Calculated properties

compound & space group & system & theory & remark & result & lab value \\
\hline
ZnZr$_{2}$As & #38 & - & r²SCAN & - & Im ε$_{inter}$ at ħω = 3 eV 13; Im ε$_{inter}$ at ħω = 5 eV 8.8 & - \\
Na2SiMoN4 & I-4 & +3% biaxial strain in the (001) plane & AM05 & - & theoretical band-gap energy 2.43 eV & - \\
MgSrBaF$_{6}$ & #163 & - & r²SCAN & - & bulk modulus B$_{0}$ 53 GPa & - \\
Mo$_{10}$TiTa & #2 & - & rev-vdW-DF2 & doubtful: it includes the strain energy of another functional's geometry & heat of formation -0.11 eV atom⁻¹ & - \\
zinc-blende CdTe & F-43m & - & r2SCAN0 & - & unit-cell parameter a 6.538 Å & a = 6.477 Å (cubic) \\
V4SiC2S & P-6m2 & - & r²SCAN & - & bare intraband plasma frequency ħω_p 3.85 eV; unscreened plasma energy (minimum over polarisation directions) 3.51 eV; energy of the lowest plasmon mode 22.73 eV; LSPR quality factor −ε′/ε″ (λ = 633 nm) 0.22; solar absorptance of an opaque sample 41 %; luminous transmittance of a 10 nm thick film 28 % & - \\
HfCu2Zn3 & P6/mmm & - & r²SCAN & - & Im ε$_{inter}$ at ħω = 0.5 eV 70; Im ε$_{inter}$ at ħω = 0.75 eV 70; Im ε$_{inter}$ at ħω = 1 eV 40; Im ε$_{inter}$ at ħω = 1.25 eV 29; Im ε$_{inter}$ at ħω = 1.5 eV 22; Im ε$_{inter}$ at ħω = 2 eV 15 & - \\
glassy SiO$_{2}$-B$_{2}$O$_{3}$ (molar ratio 70.1:29.9) & - & - & r2SCAN+rVV10 & a learned potential made the glass & average B Born effective charge Z* 2.24 e; average O Born effective charge Z* -1.56 e; average Si Born effective charge Z* 3.23 e & - \\
PbSe & #186 & - & r2SCAN+rVV10 & - & mean Bader basin volume V$_{Bader}$ of Pb 26.0 Å^3; mean Bader basin volume V$_{Bader}$ of Se 33.1 Å^3 & - \\
SnCdAg$_{2}$Te$_{4}$ & #121 & uniaxial strain ∥ [001]: -2% & r²SCAN & - & unit-cell parameter a 6.507 Å; c 12.77 Å; mass per unit volume 5.879 g/cm3; mean nearest-neighbour (NN) spacing 2.785 Å; shortest Ag–neighbor distance in the first coordination shell 2.770 Å; distance from Ag to its farthest first-shell neighbor 2.770 Å & - \\
PuCs$_{2}$I$_{4}$Br$_{2}$ & #12 & - & r2SCAN+rVV10 shifted to the HSE06 gap & - & theoretical blueshift of the absorption onset from the bandgap 0.20 eV; photon energy hν at the 10 per micron onset of direct absorption 2.22 eV; absorption coefficient at 589 nm from direct transitions 4.9 per μm; η$_{max}$ of an ideal 0.5 μm thick solar cell (direct transitions only) 25.4 % & - \\
Sc$_{2}$O$_{2}$Se & #194 & at a temperature of 600 K & r²SCAN & - & lattice contribution to the thermal conductivity parallel to a 6.4 W m-1 K-1; lattice contribution to the b-axis thermal conductivity 6.4 W m-1 K-1; κ$_{lat}$ (c axis) 6.2 W m-1 K-1 & - \\
La$_{2}$Te$_{5}$ & #63 & - & r2SCAN+rVV10 & - & elastic constant C$_{11}$ 96.4 GPa; elastic constant C$_{12}$ 18.1 GPa; elastic constant C$_{13}$ 56.2 GPa; elastic constant C$_{22}$ 65.2 GPa; elastic constant C$_{23}$ 18.0 GPa; elastic constant C$_{33}$ 96.6 GPa & - \\
Ti$_{5}$Sb$_{3}$ & #62 & - & r²SCAN & - & mass per unit volume 6.56 g/cm3 & - \\
Mg6Rh5Ir & Immm & - & r²SCAN & - & intensity reflection coefficient at 450 nm 50 %; intensity reflection coefficient at 550 nm 53 %; intensity reflection coefficient at 633 nm 60 %; intensity reflection coefficient at 650 nm 61 % & - \\
Ba2BiO4 & P1 & (001) surface, ending in O over O, 2 Ba and 2 O, from the bulk band edges & HSE & - & surface EA 2.01 eV & - \\
K$_{4}$As$_{2}$Se$_{5}$ & #14 & - & HSE & - & theoretical band-gap energy 2.06 eV & - \\
Zn$_{3}$AuIr$_{2}$Y$_{3}$ & #189 & - & r²SCAN & - & intensity reflection coefficient at 450 nm 55 %; intensity reflection coefficient at 550 nm 52 %; intensity reflection coefficient at 633 nm 61 %; intensity reflection coefficient at 650 nm 64 % & - \\
PtTe2 on WSeTe & - & - & r2SCAN+rVV10 & - & interlayer adhesion energy 15.6 meV/Å^2; interfacial distance 3.85 Å; interface dipole potential step 0.153 eV & - \\
RuTaAs & #216 & - & r²SCAN & - & mean atomic volume 17.5 A^3/atom & - \\
SrAgTlF$_{6}$ & #102 & - & HSE & - & theoretical band-gap energy 2.79 eV & - \\
PtWS$_{2}$Se$_{2}$ & #12 & - & r²SCAN & doubtful: it includes the strain energy of another functional's geometry & heat of formation -0.32 eV atom⁻¹ & - \\
Pu$_{2}$RbBr$_{6}$ & #162 & - & r2SCAN+rVV10 & - & absolute value of the spin moment μ$_{S}$ at the Pu site (SOC included) 5.01 μ_B & - \\
Sr3Ag4Al2 & C2/m & - & r²SCAN & - & modulus of elasticity in shear 16.4 GPa; E 43.4 GPa; Poisson coefficient 0.32; mass per unit volume 5.30 g/cm3; hydrostatic bulk modulus 40.5 GPa; elastic anisotropy index Aᵁ 0.89 & - \\